We ran r²SCAN+rVV10 on monoclinic Cs<sub>2</sub>BaThS<sub>4</sub> (P2/m, monoclinic) and found that its elastic constant (C11) is 68.1 GPa, its elastic constant (C12) is 21.8 GPa, its elastic constant (C13) is 22.9 GPa, its elastic constant (C22) is 70.8 GPa, its elastic constant (C23) is 23.8 GPa and its elastic constant (C33) is 62.0 GPa.
When monoclinic Ba<sub>3</sub>Au<sub>3</sub>Ga (C2/m, monoclinic) is calculated with r2SCAN, the elastic constant (C44) is 13.8 GPa, the elastic constant (C55) is 12.6 GPa, the elastic constant (C66) is 11.5 GPa, the elastic constant (C15) is -4.4 GPa, the elastic constant (C25) is 2.3 GPa and the elastic constant (C35) is -7.6 GPa.
We ran r²SCAN+U on RbFe(SO4)2 (P-3) and found that its elastic constant (C15) is -0.9 GPa.
We ran r2SCAN on Li7Nb8O24 (P1) and found that its elastic constant (C11) is 189 GPa, its elastic constant (C12) is 52.4 GPa, its elastic constant (C13) is 65.9 GPa, its elastic constant (C22) is 193 GPa, its elastic constant (C23) is 72.5 GPa and its elastic constant (C33) is 228 GPa.
We ran r²SCAN+rVV10 on Ba6BiTe2I3 (C2/m) and found that its elastic constant (C11) is 48.5 GPa, its elastic constant (C12) is 14.8 GPa, its elastic constant (C13) is 21.9 GPa, its elastic constant (C22) is 48.9 GPa, its elastic constant (C23) is 22.1 GPa and its elastic constant (C33) is 34.3 GPa.
We ran r²SCAN+rVV10 on hexagonal HfZrBiSb (P-6m2, hexagonal) and found that its elastic constant (C11) is 132 GPa, its elastic constant (C12) is 76.0 GPa, its elastic constant (C13) is 83.2 GPa, its elastic constant (C33) is 143 GPa and its elastic constant (C44) is 93.6 GPa.
When monoclinic Ba<sub>3</sub>Pd<sub>2</sub>Zn<sub>4</sub> (C2/m, monoclinic) is calculated with r2SCAN, the elastic constant (C46) is 1.9 GPa.
We ran r2SCAN on monoclinic ScAl<sub>7</sub>N<sub>8</sub> (Cm, monoclinic) and found that its elastic constant (C46) is 3.3 GPa.
We ran r2SCAN on tetragonal LaRh<sub>2</sub>B<sub>2</sub>C (I4/mmm, tetragonal) and found that its elastic constant (C11) is 260 GPa, its elastic constant (C12) is 191 GPa, its elastic constant (C13) is 141 GPa, its elastic constant (C33) is 312 GPa, its elastic constant (C44) is 45.7 GPa and its elastic constant (C66) is 139 GPa.
When alpha-hafnium nitride bromide is calculated with r²SCAN+rVV10, the elastic constant (C44) is 12.2 GPa, the elastic constant (C55) is 15.2 GPa and the elastic constant (C66) is 87.1 GPa.
We ran r2SCAN on hexagonal YNb<sub>6</sub>Sn<sub>6</sub> (P6/mmm, hexagonal) and found that its elastic constant (C11) is 244 GPa, its elastic constant (C12) is 81.3 GPa, its elastic constant (C13) is 61.2 GPa, its elastic constant (C33) is 234 GPa and its elastic constant (C44) is 76.4 GPa.
We ran r2SCAN on Ag5As (Amm2) and found that its elastic constant (C44) is 15.4 GPa, its elastic constant (C55) is 17.2 GPa and its elastic constant (C66) is 15.6 GPa.